Computed values

According to r2SCAN, tetragonal SrMg2ZnGa [I4mm] has a λ at the reflectance dip of 410 nm and a R at the reflectance dip of 49 %.
At the r2SCAN level, monoclinic Ca2Os2Ge2C [C2/m] shows a λ at the reflectance dip of 650 nm and a R at the reflectance dip of 36 %.
According to r2SCAN, trigonal ZrPd3Zn2 [P-3m1] has a λ at the reflectance dip of 440 nm and a R at the reflectance dip of 40 %.
At the r2SCAN level, hexagonal Sc6NiBi2 [P-62m] shows a λ at the reflectance dip of 550 nm and a R at the reflectance dip of 40 %.
According to r2SCAN, CaGa3Al4 [P4/mmm] has a λ at the reflectance dip of 540 nm and a R at the reflectance dip of 60 %.
According to r2SCAN, tetragonal CuMnSe2 [P-4m2] has a λ at the reflectance dip of 680 nm and a R at the reflectance dip of 3 %.
According to r2SCAN, trigonal Hf3TaAl2C2 [P3m1] has a λ at the reflectance dip of 480 nm and a R at the reflectance dip of 41 %.
At the r2SCAN level, cubic YPd4Sn12 [Im-3] shows a λ at the reflectance dip of 740 nm and a R at the reflectance dip of 66 %.
According to r2SCAN, Sc5Zn2Bi [I4/mcm] has a λ at the reflectance dip of 430 nm and a R at the reflectance dip of 36 %.
At the r2SCAN level, rhombohedral SrIr2Zn [R-3m] shows a λ at the reflectance dip of 500 nm and a R at the reflectance dip of 38 %.
At the r2SCAN level, orthorhombic Y3Ru2Rh [Cmmm] shows a λ at the reflectance dip of 440 nm and a R at the reflectance dip of 36 %.
According to r2SCAN, tetragonal Cu2PSe4 [I-42m] has a λ at the reflectance dip of 520 nm and a R at the reflectance dip of 20 %.
According to r2SCAN, tetragonal Mn2Co2NiPtAl2 [P-4m2] has a λ at the reflectance dip of 440 nm and a R at the reflectance dip of 42 %.
According to r2SCAN, Ta2Mo [P4/mmm] has a λ at the reflectance dip of 520 nm and a R at the reflectance dip of 49 %.
At the r2SCAN level, Lu5Pt3 [P63/mcm] shows a λ at the reflectance dip of 480 nm and a R at the reflectance dip of 48 %.
At the r2SCAN level, hexagonal LaPdGe [P-6m2] shows a λ at the reflectance dip of 560 nm and a R at the reflectance dip of 39 %.
According to r2SCAN, tetragonal Sc2RuPt [P4/mmm] has a λ at the reflectance dip of 460 nm and a R at the reflectance dip of 39 %.
According to r2SCAN, NiPSe [Pmn21] has a λ at the reflectance dip of 710 nm and a R at the reflectance dip of 43 %.
According to r2SCAN, tetragonal Mg2Ni2AuZn5 [P4/mbm] has a λ at the reflectance dip of 520 nm and a R at the reflectance dip of 59 %.
At the r2SCAN level, tetragonal SrCa2AuN [P4/mmm] shows a λ at the reflectance dip of 560 nm and a R at the reflectance dip of 13 %.
At the r2SCAN level, Ca3CuIn3Sn2 [P-62m] shows a λ at the reflectance dip of 440 nm and a R at the reflectance dip of 53 %.
According to r2SCAN, tetragonal Zr3Tc2Cu [P4/mmm] has a λ at the reflectance dip of 660 nm and a R at the reflectance dip of 47 %.
According to r2SCAN, tetragonal CaZnIn3 [I4mm] has a λ at the reflectance dip of 570 nm and a R at the reflectance dip of 61 %.
According to r²SCAN+U, rhombohedral NiPtO2 [R-3m] has a λ at the reflectance dip of 410 nm and a R at the reflectance dip of 24 %.